P6_3mc AlN(10-10) on top of P6_322 BaAl2O4(0001)
functional: r2SCAN+rVV10 with HSE06 band edges
valence band offset (AlN relative to BaAl2O4): 1.03 eV
conduction band offset (AlN relative to BaAl2O4): 1.04 eV

tetragonal ordered BeTe0.75Se0.25 [P-4m2]
functional: r2SCAN
aa component of the lattice thermal conductivity tensor at 300 K (BTE with r2SCAN force constants): 44.29 W m⁻¹ K⁻¹
r2SCAN lattice thermal conductivity κ_L in the b direction at 300 K from the phonon Boltzmann equation: 44.29 W m⁻¹ K⁻¹
lattice thermal conductivity along [001] at 300 K obtained by solving the BTE with r2SCAN force constants: 30.41 W m⁻¹ K⁻¹
MFP below which phonons contribute 50% of κ_lat at 300 K (r²SCAN, BTE): 120.7 nm
κ_L (avg., isotopically pure, 300 K, r2SCAN-BTE): 54.62 W m⁻¹ K⁻¹
four-phonon (4ph) share of scattering among the phonons responsible for heat transport at 300 K from the Peierls–Boltzmann equation in r2SCAN: 6.5 %

chalcopyrite CuAlSe2, at the r2SCAN geometry
functional: LC-ωPBE
theoretical smallest direct gap: 6.93 eV
measured: band gap 2.7 eV (chalcopyrite, 298 K)

tetragonal OsCuC5N6O [I4mm]
functional: LAK
largest on-site spin moment: 0.740 Bohr magnetons

orthorhombic ordered Ba0.5Ca0.5VNiSb2 [C222]
functional: mBEEF
magnetization M: 0.3 Bohr magnetons per atom

tetragonal intermetallic BaScPd [P4/nmm]
functional: r2SCAN
E_f: -0.5 eV/atom

trigonal ordered W0.5Mo0.5Te1.5Se0.5 [P3m1], T = 300 K
functional: r2SCAN+rVV10
cubic anharmonic force as a percentage of the harmonic force at classical thermal displacements: 13
4ph percentage of the scattering rate of heat-carrying modes: 3
percentage contribution of tunneling to thermal conductivity: 0.00

monoclinic MgFeGe2O6 [C2/c]
functional: r2SCAN+U
shear modulus: 63.7 GPa
Young's modulus of elasticity: 165 GPa
Poisson coefficient: 0.29
density: 4.79 g/cc
hydrostatic bulk modulus: 128 GPa
universal anisotropy index (5G_V/G_R + K_V/K_R − 6): 0.39

trigonal ordered In0.25Ga0.75N [P3m1], Mg substitutional on In, reservoirs: phases into which the host would decompose
functional: r2SCAN with HSE06 band edges
remark: further charges may be stable
defect formation energy of the -1 charge state for E_F at the valence band edge: 1.29 eV

monoclinic ordered Mg0.5Hg0.5S [Cm], T = 300 K
functional: r2SCAN
median heat-carrier MFP: 8.1 nm
median speed of heat-carrying phonons: 2.0 km s⁻¹
median τ of heat-carrying phonons: 3.8 ps

hexagonal Na2ReO3 (sodium rhenium oxide) [P6_3/mcm], T = 600 K
functional: r2SCAN
phononic part of the thermal conductivity: 1.7 W m⁻¹ K⁻¹
lattice thermal conductivity κ_pure of isotopically pure material: 1.7 W m⁻¹ K⁻¹
phonon thermal conductivity for a grain size of 100 nm: 1.4 W m⁻¹ K⁻¹
phonon thermal diffusivity: 0.58 mm²/s
volumetric heat capacity at constant volume: 2.88 MJ/(m³ K)
mode-heat-capacity-weighted average anharmonic linewidth as a percentage of frequency: 7.3

hexagonal Nb4AuGaC2 (niobium gold gallium carbide) [P-6m2]
functional: r2SCAN
bulk modulus K: 199 GPa

hexagonal MnFeAs (manganese iron arsenide) [P-62m]
functional: r2SCAN
remark: metallic, and in good metals electrons carry most of the heat
ratio of bulk to shear moduli (K/G): 1.77
longitudinal elastic wave velocity (v_l): 4.51 km s⁻¹
transverse sound velocity: 2.56 km s⁻¹
v_m: 2.85 km s⁻¹
Debye temperature θ_D: 351 K
minimum lattice thermal conductivity κ_min: 0.92 W m⁻¹ K⁻¹

orthorhombic CoIn12V3O28 (cobalt indium vanadium oxide) [Imm2]
functional: HSE06
theoretical E_gap: 1.5 eV

LiCuMo2N4 [R3m]
functional: r2SCAN+rVV10
E_f: -0.4 eV/atom

Ca3P6O6N8 [P-3]
functional: r2SCAN
ΔE(VB1–VB2): 0.80 eV

orthorhombic FrAlH2 (francium aluminum hydride) [Cmcm]
functional: r2SCAN shifted to the HSE06 gap
refractive index extrapolated to infinite wavelength: 2.28
high-frequency dielectric constant: 5.19
589 nm refractive index: 2.21
long-wavelength birefringence: 0.809
double refraction for 589 nm light: 0.582
optical absorption edge at 1 μm⁻¹ (direct transitions only): 1.40 eV

monoclinic GeTa2O6 [Cc], F substitutional on O, Wyckoff 4a (0.42, 0.42, 0.08), at the chemical potential limit that most favors the defect
functional: r2SCAN with HSE06 band edges
remark: further charges may be stable
defect formation energy of the +1 charge state for E_F at the valence band edge: -1.23 eV
defect formation energy of the 0 charge state for E_F at the valence band edge: 1.62 eV

tetragonal C2ZnN2 [I-42d], external pressure of 12 GPa
functional: optB88-vdW
theoretical E_gap: 4.3 eV

orthorhombic intermetallic Pd3In [Pmm2]
functional: PBEsol
lowest optical phonon frequency at Γ (imaginary shown as negative): 62.41 cm-1
EPC constant λ: 0.208
electron mean free path (EMFP) at 300 K: 12.74 nm

tetragonal Mg2NiIr3Ge4 (magnesium nickel iridium germanide) [P-4m2]
functional: r2SCAN
nearest-neighbour Ir–Ge distance: 2.42 Å
nearest-neighbour Ni–Ge distance: 2.42 Å
nearest-neighbour Mg–Ge distance: 3.00 Å

Ni5Cu2SiB2 [P4/mbm]
functional: r2SCAN
mean Ni Bader volume: 10.4 Å3
mean Cu Bader volume: 10.6 Å3
mean Si Bader volume: 11.1 Å3
mean B Bader volume: 7.2 Å3

orthorhombic Sr2Pt8P (strontium platinum phosphide) [Amm2]
functional: r2SCAN
450 nm reflectance: 54 %
550 nm reflectance: 60 %
633 nm reflectance: 61 %
650 nm reflectance: 62 %

cubic YCu3Rh4O12 (yttrium copper rhodium oxide) [Im-3]
functional: r2SCAN+U
450 nm reflectance: 38 %
550 nm reflectance: 39 %
633 nm reflectance: 36 %
650 nm reflectance: 35 %